Calculated properties

At the r²SCAN+rVV10 level, Cl4HgZn (I222, orthorhombic) shows a volume of the unit cell of 316.2 Å³ and a number of formula units Z of 2.
At the PET-OMAD-S+D3(BJ) (machine-learned potential) level, Al2GaInSb4 (I-4, tetragonal) shows a volume of the conventional unit cell of 467.4 Å³ and a number of formula units Z of 2.
At the r²SCAN+rVV10 level, As4Ge2Sr3 (P21/c, monoclinic) shows a cell volume V of 977.4 Å³ and a number of formula units Z of 4.
At the BEEF-vdW level, LiCu3TiS4 (P-43m) shows a unit cell volume (9 atoms) of 170.3 Å³.
According to r²SCAN, ordered Sr0.5Ca0.5CuO2 (P4/mmm, tetragonal) has a volume of the conventional unit cell (8 atoms) of 98.96 Å³.
According to MACE-MPA-0 (machine-learned potential), gray selenium has a cell volume V (3 atoms) of 96.44 Å³ and a volume per atom of 32.15 Å³.
At the PET-OMAD-S+D3(BJ) (machine-learned potential) level, zircon-type hafnium silicate shows a unit-cell volume of 254.1 Å³ and a number of formula units Z of 4.
According to r²SCAN, Ca3CuNi8 (R-3m, rhombohedral) has a conventional cell volume (hexagonal axes, 36 atoms) of 516.6 Å³.
At the r²SCAN+U level, Na3Cr2Ti3O10 (P2/m) shows a unit cell volume (18 atoms) of 198.0 Å³ and a volume per atom of 11.00 Å³.
At the PBE level, Ga3GeNi2 (Fd-3m, cubic) shows a unit-cell volume of 1419 Å³ and a number of formula units Z of 16.
According to SG4, Mo2NbTa3 (I4/mmm, tetragonal) has a unit cell volume of 402.5 Å³ and a number of formula units Z of 4.
At the r²SCAN+D3(BJ) level, ZnCdS2 (P-4m2) shows a volume of the conventional unit cell of 87.49 Å³, a number of formula units Z of 1 and a volume per atom of 21.87 Å³.
According to r²SCAN, CuSeY2 (Cmcm, orthorhombic) has a cell volume of 368.3 Å³ and a number of formula units Z of 4.
At the PBEsol level, Co2MnV (Fm-3m, cubic) shows a cell volume of 181.9 Å³, a number of atoms in the cell of 16 and a volume per atom of 11.37 Å³.
According to PBEsol, BGa3P4 (P-43m, cubic) has a cell volume V of 141.3 Å³, a number of formula units Z of 1 and a volume per atom of 17.66 Å³.
At the PBEsol level, As2GaIn (P-4m2, tetragonal) shows a unit cell volume of 202.9 Å³, a number of formula units Z of 2 and a volume per atom of 25.37 Å³.